A S monovacancy (V<sub>S</sub>) in Cu1 S3 Sb1 (R-3) (defect formation energy minimized over growth conditions) was studied in r2SCAN+rVV10 with HSE06 band edges, where its formation energy (charge +2, Fermi level at VBM) equals 0.61 eV, its formation energy (charge +1, Fermi level at VBM) equals 1.06 eV, its formation energy (charge 0, Fermi level at VBM) equals 1.60 eV, its formation energy (charge -1, Fermi level at VBM) equals 2.61 eV and its formation energy (charge -2, Fermi level at VBM) equals 3.87 eV. A Sn monovacancy (V<sub>Sn</sub>) in As4 Be1 Sn2 Zn1 (I-4) (Wyckoff position 2b at (0, 0, 0.5), most favourable chemical potential limit for the defect) was studied in r2SCAN with HSE06 band edges (remark: further charges may be stable), where its formation energy (charge +2, Fermi level at VBM) equals 2.03 eV, its formation energy (charge +1, Fermi level at VBM) equals 1.85 eV, its formation energy (charge 0, Fermi level at VBM) equals 1.81 eV, its formation energy (charge -1, Fermi level at VBM) equals 3.25 eV, its formation energy (charge -2, Fermi level at VBM) equals 4.43 eV and its formation energy (charge -3, Fermi level at VBM) equals 5.29 eV. F on O's site in Sr2MgMoO6 (I4/m) (site 8h at 0.22 0.29 0, in the growth that favours it most) was studied in r2SCAN with HSE06 band edges (remark: further charges may be stable), where its formation energy (charge +1, Fermi level at VBM) equals -2.71 eV and its formation energy (charge 0, Fermi level at VBM) equals 0.17 eV. A Se monovacancy (V<sub>Se</sub>) in S1 Se3 Sr4 (P4/mmm) (1c site (0.5, 0.5, 0), most favorable growth conditions for this defect) was studied in r2SCAN+rVV10 with HSE06 band edges (remark: further charges may be stable), where its formation energy (charge +2, Fermi level at VBM) equals -3.46 eV, its formation energy (charge +1, Fermi level at VBM) equals -2.15 eV and its formation energy (charge 0, Fermi level at VBM) equals 0.45 eV. Sn replacing In (Sn<sub>In</sub>) in As3 In4 P1 (P-43m) (defect formation energy minimized over growth conditions) was studied in r2SCAN+rVV10 with HSE06 band edges, where its formation energy (charge +1, Fermi level at VBM) equals -0.53 eV and its formation energy (charge 0, Fermi level at VBM) equals 0.12 eV. Within r2SCAN with HSE06 band edges, Co replacing Cu (Co<sub>Cu</sub>) in Ca1 Cu1 P1 (P6<sub>3</sub>/mmc) (defect formation energy minimized over growth conditions) (remark: further charges may be stable) is found to have a formation energy (charge -1, Fermi level at VBM) of 0.70 eV and a formation energy (charge -2, Fermi level at VBM) of 1.42 eV. Within r2SCAN+rVV10 with HSE06 band edges, Cl replacing S (Cl<sub>S</sub>) in orthorhombic germanium(II) sulfide (Pnma) (defect formation energy minimized over growth conditions) is found to have a formation energy (charge +1, Fermi level at VBM) of 0.07 eV and a formation energy (charge -1, Fermi level at VBM) of 2.77 eV. Antisite Ag on the Sn sublattice (Ag<sub>Sn</sub>) in Ag1 O5 P1 Sn1 (C2/c) (at the chemical potentials of the host's decomposition phases) was studied in r2SCAN with HSE06 band edges, where its formation energy (charge -2, Fermi level at VBM) equals 5.27 eV and its formation energy (charge -3, Fermi level at VBM) equals 8.59 eV. P replacing Si (P<sub>Si</sub>) in Ag2 Cd1 Se3 Si1 Te1 (Cm) (defect formation energy minimized over growth conditions) was studied in r2SCAN+rVV10 with HSE06 band edges (remark: further charges may be stable), where its formation energy (charge +1, Fermi level at VBM) equals 0.22 eV, its formation energy (charge 0, Fermi level at VBM) equals 1.08 eV and its formation energy (charge -1, Fermi level at VBM) equals 1.92 eV. Within r2SCAN with HSE06 band edges, a S monovacancy (V<sub>S</sub>) in Cu1 S2 Sc1 (P3m1) (1c site (2/3, 1/3, 0.14), most favorable growth conditions for the defect) (remark: further charges may be stable) is found to have a formation energy (charge +2, Fermi level at VBM) of 0.99 eV, a formation energy (charge +1, Fermi level at VBM) of 2.17 eV and a formation energy (charge 0, Fermi level at VBM) of 2.32 eV. Within r2SCAN with HSE06 band edges, a H interstitial defect (H<sub>i</sub>) in caesium nitrite (P3<sub>1</sub>21) (at the chemical potentials of the host's decomposition phases) is found to have a formation energy (charge +1, Fermi level at VBM) of 0.06 eV, a formation energy (charge 0, Fermi level at VBM) of 2.16 eV and a formation energy (charge -1, Fermi level at VBM) of 5.84 eV. Within r2SCAN with HSE06 band edges, Mg replacing Cu (Mg<sub>Cu</sub>) in Bi2 Cu1 O6 Sb1 (P2<sub>1</sub>/c) (defect formation energy minimized over growth conditions) is found to have a formation energy (charge +1, Fermi level at VBM) of -0.72 eV and a formation energy (charge -1, Fermi level at VBM) of 3.12 eV. Within r2SCAN+rVV10 with HSE06 band edges, a Sr monovacancy (V<sub>Sr</sub>) in P1 Sb1 Sr2 Zn1 (P2<sub>1</sub>/m) (2e site at (0.19, 0.25, 0.4), most favorable growth conditions for the defect) (remark: further charges may be stable) is found to have a formation energy (charge +2, Fermi level at VBM) of 3.28 eV, a formation energy (charge +1, Fermi level at VBM) of 3.32 eV, a formation energy (charge 0, Fermi level at VBM) of 3.05 eV and a formation energy (charge -2, Fermi level at VBM) of 3.22 eV. A Na monovacancy (V<sub>Na</sub>) in Cd1 N8 Na4 U3 (R-3m) (Wyckoff position 9e at (0.5, 0, 0), chemical potentials fixed by the host's decomposition products) was studied in r2SCAN with HSE06 band edges, where its formation energy (charge +3, Fermi level at VBM) equals 2.15 eV, its formation energy (charge +2, Fermi level at VBM) equals 2.18 eV and its formation energy (charge -1, Fermi level at VBM) equals 2.58 eV. Within r2SCAN with HSE06 band edges, La replacing Ca (La<sub>Ca</sub>) in Ca3 O4 Sr1 (Pm-3m) (defect formation energy minimized over growth conditions) (remark: further charges may be stable) is found to have a formation energy (charge +1, Fermi level at VBM) of -3.74 eV. Within r2SCAN with HSE06 band edges, Mn replacing Zn (Mn<sub>Zn</sub>) in B3 O9 Rb1 Zn4 (P2/c) (Wyckoff site 4g, x = 0.21, y = 0.33, z = 0.56, growth conditions minimizing the defect's E<sub>form</sub>) is found to have a formation energy (charge +2, Fermi level at VBM) of -2.47 eV, a formation energy (charge +1, Fermi level at VBM) of -1.69 eV and a formation energy (charge -1, Fermi level at VBM) of 5.39 eV. Within r2SCAN with HSE06 band edges, interstitial H in SrCa5S6 (C2/m) (in the growth that favours it most) is found to have a formation energy (charge +1, Fermi level at VBM) of 0.12 eV and a formation energy (charge -1, Fermi level at VBM) of 4.43 eV. Within r2SCAN with HSE06 band edges, Dy at the Ag position in tetragonal MgAg2SiS4 (I-4) (Wyckoff 2c, x = 0, y = 0.5, z = 0.25, in the chemical potential limit that most favors the defect) (remark: further charges may be stable) is found to have a formation energy (charge +2, Fermi level at VBM) of -0.06 eV, a formation energy (charge +1, Fermi level at VBM) of 1.89 eV and a formation energy (charge 0, Fermi level at VBM) of 4.43 eV. Within r2SCAN with HSE06 band edges, a H interstitial defect (H<sub>i</sub>) in S3 Se1 Zn4 (R3m) (defect formation energy minimized over growth conditions) is found to have a formation energy (charge +1, Fermi level at VBM) of 0.82 eV and a formation energy (charge -1, Fermi level at VBM) of 4.17 eV. Within r2SCAN with HSE06 band edges, Al replacing Hf (Al<sub>Hf</sub>) in perovskite strontium hafnium sulfide (Pnma) (defect formation energy minimized over growth conditions) (remark: further charges may be stable) is found to have a formation energy (charge +3, Fermi level at VBM) of -0.58 eV, a formation energy (charge +1, Fermi level at VBM) of 1.10 eV and a formation energy (charge -1, Fermi level at VBM) of 2.21 eV. Within r2SCAN with HSE06 band edges, Si on B's site in Ca3(BO3)2 (R-3c) (in the growth that favours it most) is found to have a formation energy (charge +1, Fermi level at VBM) of -1.24 eV, a formation energy (charge 0, Fermi level at VBM) of 2.19 eV and a formation energy (charge -1, Fermi level at VBM) of 5.95 eV. O vacancy in C10H14B2CdCl4N2O4 (P-1) (site 2i at 0.2 0.2 0.5, in equilibrium with the phases into which the crystal would decompose) was studied in r2SCAN+rVV10 with HSE06 band edges, where its formation energy (charge 0, Fermi level at VBM) equals 1.52 eV. Within r2SCAN+rVV10 with HSE06 band edges, Mg replacing Y (Mg<sub>Y</sub>) in Ba2 Ga1 Te5 Y1 (Cmc2<sub>1</sub>) (defect formation energy minimized over growth conditions) is found to have a formation energy (charge +1, Fermi level at VBM) of 0.90 eV, a formation energy (charge 0, Fermi level at VBM) of 0.92 eV and a formation energy (charge -1, Fermi level at VBM) of 1.16 eV. A C monovacancy (V<sub>C</sub>) in C<sub>10</sub>H<sub>10</sub>N<sub>2</sub>S<sub>6</sub>Zn (C2/c) (Wyckoff position 8f (0.05, 0.26, 0.06), chemical potentials set by the host's decomposition products) was studied in r2SCAN+rVV10 with HSE06 band edges (remark: further charges may be stable), where its formation energy (charge 0, Fermi level at VBM) equals 0.46 eV.